crystal; symmetry; theory; result
Mn3Au11 intermetallic; C2/m, #12; r²SCAN; "unit cell volume 476.6 Å³; number of atoms in the cell 28; volume per atom 17.02 Å³"
VW; Cmmm; HISS; "unit cell volume 57.73 Å³; number of atoms in the cell 4; volume per atom 14.43 Å³"
AgCuPdSn intermetallic; Pmn21, #31; GGA-PBEsol; "unit cell volume 127.1 Å³; number of atoms in the cell 8; volume per atom 15.88 Å³"
bcc Fe; -; revPBE; "unit cell volume 23.22 Å³; number of atoms in the cell 2"
Mo4S5Se3; Cm, #8; PBE+D3(BJ); "unit cell volume (24 atoms) 435.6 Å³; volume per atom 18.15 Å³"
Ag4SiO4; P42/n, #86; r²SCAN; "unit cell volume (Z = 2) 261.7 Å³; volume per atom 14.54 Å³"
TlAgMnSnBr6; R3, #146; r²SCAN; unit cell volume (hexagonal axes, Z = 3) 937.3 Å³
YZn2In2; I4/mmm; r²SCAN; "unit cell volume 211.3 Å³; number of atoms in the cell 10; volume per atom 21.13 Å³"
CuCdHgAs2O8; P1, #1; HSE; unit cell volume (13 atoms) 184.6 Å³
barium tin oxide BaSn2O3; C2/c, #15; r²SCAN; unit cell volume (24 atoms) 501.8 Å³
InGa3P3Sb; P3m1, #156; SOGGA; unit cell volume (8 atoms) 185.3 Å³
yttrium copper phosphide YCu4P2; P42/mnm, #136; r²SCAN; unit cell volume (Z = 2) 196.4 Å³
Ca2PdRh intermetallic; Fm-3m, #225; revTPSS; "unit cell volume 321.6 Å³; number of formula units Z 4"
cadmium gold oxide CdAuO2; P-1, #2; HSEsol; "unit cell volume (Z = 2) 112.0 Å³; volume per atom 14.00 Å³"
scandium fluoride ScF3; P63/mmc, #194; BEEF-vdW; unit cell volume (Z = 2) 84.01 Å³
Mn2Ni3Sn2 intermetallic; P-4m2, #115; r²SCAN; unit cell volume (7 atoms) 105.4 Å³
LiNbRhTl intermetallic; F-43m, #216; r²SCAN; "unit cell volume 256.9 Å³; number of formula units Z 4; volume per atom 16.05 Å³"
Nb2Au intermetallic; P4/nmm, #129; PET-MAD-S 1.6 (machine-learned potential); "unit cell volume 107.6 Å³; number of atoms in the cell 6"
gold tin antimonide AuSn4Sb3; Pmn21, #31; r²SCAN; "unit cell volume 560.2 Å³; number of formula units Z 2"
Ba2RhZn intermetallic; P63/mmc, #194; r2SCAN+rVV10; unit cell volume (Z = 2) 280.3 Å³
CrPt4Au3 intermetallic; I4/mmm, #139; PET-OMat-S (machine-learned potential); unit cell volume (Z = 2) 258.3 Å³
V4Se3S; Pm, #6; r²SCAN; "unit cell volume 123.0 Å³; number of atoms in the cell 8"
indium bromide InBr; Cmcm, #63; TPSSh; unit cell volume (Z = 4) 257.9 Å³
B2 TiAl; -; GGA-PBEsol; "unit cell volume 31.45 Å³; number of atoms in the cell 2"